Task: estimate the DFT (r2SCAN) result for Ta3Nb2W [P21/m, monoclinic].
Answer: convex hull distance ΔE_hull 23 meV/atom, energy of cohesion 7.47 eV per atom, density of states at the Fermi level 1.12 per eV per atom, bare electronic specific heat coefficient γ 15.90 mJ/(mol K²), ρ_calc 14.32 g/cc and formation energy per atom including spin-orbit coupling -0.017 eV per atom

Q: What does DFT (r2SCAN) give for VFe2Co [F-43m]?
A: The convex hull distance ΔE_hull is 70 meV/atom, the energy of cohesion is 4.78 eV per atom, the density of states at the Fermi level is 0.55 per eV per atom, the bare electronic specific heat coefficient γ is 5.24 mJ/(mol K²) and the ρ_calc is 7.81 g/cc.

Q: What does DFT (r2SCAN) give for Tm2OsB6 [Pbam, orthorhombic] (remark: 4f levels left out)?
A: The convex hull distance ΔE_hull is 0.0 meV/atom, the density of states at the Fermi level is 0.07 per eV per atom, the bare electronic specific heat coefficient γ is 1.44 mJ/(mol K²), the ρ_calc is 10.57 g/cc and the formation energy per atom including spin-orbit coupling is -0.785 eV per atom.

Q: What does PBEsol+DMFT give for Ti4SiC2 [Cmcm, orthorhombic]?
A: The γ is 8.582 mJ/(mol K²).